Computed values

At the DFT (r2SCAN) level, BaAlO4B in Pnma shows a conventional cell volume (Z = 4) of 332.1 Å³. At the DFT (r2SCAN) level, PbLi2GeS4 in P4_122 shows a unit cell volume (32 atoms) of 617.6 Å³. According to vdW-DF3-opt2, ZnLiNaGeSe4 in Pc has a unit cell volume of 408.0 Å³ and a number of formula units Z of 2. According to DFT (r2SCAN), BiFeO3 in P2/c has a unit cell volume of 162.4 Å³ and a number of formula units Z of 2. At the PET-OMAD-S (machine-learned potential) level, HfWN2 (hafnium tungsten nitride) in Cm shows a unit cell volume of 260.2 Å³ and a number of formula units Z of 6. According to DFT (r2SCAN), ZrHf2N (zirconium hafnium nitride) in P4/nmm has a cell volume V (8 atoms) of 139.3 Å³. According to AM05, TaSi (tantalum silicide) in Cmcm has a volume of the unit cell (8 atoms) of 119.5 Å³. According to hybrid DFT (HSE06), Sn2Ga4Be2SiO14 in P3_1 has a volume of the unit cell (Z = 3) of 660.3 Å³.